Calculated properties

| Formula | Symmetry | Method | Remark | Result |
|---|---|---|---|---|
| LaYScAlO6 | P4_2, no. 77 | a learned potential, harmonic, on a structure that the potential relaxed and DFT didn't | - | edge ratio ν_high/ν_low of the lowest-lying vibrational band gap predicted by an ML potential (1 for a gapless spectrum) 1.04; EZP (ML potential) 68.2 meV atom⁻¹; S_vib (298 K, MLIP) 180 J/(mol K) |
| Co2Al2Cu3 | I4mm, no. 107 | PBEsol+DMFT | - | electronic heat capacity coefficient 42.161 mJ/(mol K²) |
| CrFe | Pmma, no. 51 | PBEsol+DMFT | - | electronic heat capacity coefficient 12.224 mJ/(mol K²) |
| MoWTl2O8 | Immm | PBEsol+DMFT | - | electronic heat capacity coefficient 17.42 mJ/(mol K²) |
| TiNi9Ge2 | P4/mmm | r²SCAN | - | energy above hull (E_hull) 2 meV atom⁻¹; cohesion energy 4.84 eV per atom; DOS at the Fermi level 0.44 per eV per atom; Sommerfeld parameter γ from the bare DOS at EF 12.4 mJ/(mol K²); density 8.96 g/cm3 |
| LuYO2(O2) | Cm, no. 8 | a learned potential, harmonic, at constant volume, on a structure that the potential relaxed and DFT didn't | - | lattice specific heat Cv at 298 K (harmonic phonons, ML potential) 115.8 J/(mol K) |
| Zr5Sn3C | P63/mcm | r²SCAN | - | energy above hull (E_hull) 0.0 meV atom⁻¹; cohesion energy 5.86 eV per atom; DOS at the Fermi level 0.64 per eV per atom; Sommerfeld parameter γ from the bare DOS at EF 13.50 mJ/(mol K²); density 7.51 g/cm3; E_form (SOC) -0.768 eV per atom |
| glassy Al2O3–TiO2–TeO2 (21.2 mol% Al2O3, 8.5 mol% TiO2, 70.3 mol% TeO2) | - | r²SCAN+rVV10 | a learned potential made the glass | vibrational entropy at 300 K 2.45 k_B per atom; ZPE 71.9 meV atom⁻¹ |
| Ca2PdSi2 | C2/m, no. 12 | r²SCAN | - | energy above hull (E_hull) 25 meV atom⁻¹; cohesion energy 4.24 eV per atom; DOS at the Fermi level 0.40 per eV per atom; Sommerfeld parameter γ from the bare DOS at EF 4.65 mJ/(mol K²); density 3.87 g/cm3 |
| Na3Pd3In2 | P-62m, no. 189 | r²SCAN | - | energy above hull (E_hull) 28 meV atom⁻¹; cohesion energy 2.91 eV per atom; DOS at the Fermi level 0.39 per eV per atom; Sommerfeld parameter γ from the bare DOS at EF 7.44 mJ/(mol K²); density 6.49 g/cm3 |
| Sc8Au2C3N3 | P-3m1, no. 164 | r²SCAN | - | energy above hull (E_hull) 114 meV atom⁻¹; cohesion energy 5.91 eV per atom; DOS at the Fermi level 0.46 per eV per atom; Sommerfeld parameter γ from the bare DOS at EF 17.4 mJ/(mol K²); density 6.09 g/cm3; E_form (SOC) -1.148 eV per atom |
| Y3AgPd2Si2Ge | Amm2, no. 38 | PBEsol+DMFT | - | electronic heat capacity coefficient 13.176 mJ/(mol K²) |